Computed values

DFT (r2SCAN) run on triclinic LaNpO4(OH)2 (space group P-1) finished: gap to the next-higher conduction band = 0.63 eV, hole effective mass m_p* = 3.0 m0, hole density-of-states effective mass = 4.8 m0, N_V (300 K) = 2.6e+20 cm⁻³, valence-band separation E_v1 − E_v2 = 0.26 eV
DFT (r2SCAN) run on tetragonal ErZnAsO (space group P4/nmm) finished: gap to the next-higher conduction band = 0.00 eV, hole effective mass m_p* = 0.39 m0, hole density-of-states effective mass = 2.8 m0, N_V (300 K) = 1.2e+20 cm⁻³